Computed values

1. Ni5Pt2 in C2/m, (100) surface, ending in half a plane of Ni over Ni and Ni: r2SCAN magnetic moment within the atomic spheres of the uppermost Ni atoms 1.01 Bohr magnetons, magnetic moment within the atomic spheres of the uppermost Pt atoms 0.34 Bohr magnetons